{"compound": "Ga1 Li1 S2", "space_group": "I-42d, tetragonal", "method": "PET-MAD-S 1.6 (machine-learned potential)", "cell volume V [Å³]": 320.0, "number of formula units Z": 4}
{"compound": "Ni7 Ru1", "space_group": "Im-3m, cubic", "method": "DFT (LDA)", "remark": "doubtful", "cell volume V [Å³]": 168.6, "number of formula units Z": 2, "volume per atom [Å³]": 10.54}
{"compound": "Au1 Sn1 Sr1", "space_group": "P6_3/mmc, hexagonal", "method": "DFT-r2SCAN", "cell volume V (Z = 2) [Å³]": 169.1}
{"compound": "Al1 As4 B3", "space_group": "Imm2, orthorhombic", "method": "PBE+D3(BJ)", "cell volume V (Z = 2) [Å³]": 308.2}
{"compound": "Gd2Ni2AlC", "space_group": "Immm", "method": "DFT-r2SCAN", "cell volume V [Å³]": 212.3, "number of formula units Z": 2}
{"compound": "B1 C4 Cu1 N4", "space_group": "P-43m, cubic", "method": "ωB97X", "remark": "doubtful: the cell isn't fully relaxed", "cell volume V (Z = 1) [Å³]": 163.5, "volume per atom [Å³]": 16.35}
{"compound": "Zr3AlC", "space_group": "Cmcm", "method": "DFT-r2SCAN", "cell volume V [Å³]": 364.0, "number of atoms in the cell": 20}
{"compound": "In2 Pd1 Se4", "space_group": "I4/mmm, tetragonal", "method": "r2SCAN+rVV10", "cell volume V [Å³]": 329.3, "number of atoms in the cell": 14, "volume per atom [Å³]": 23.52}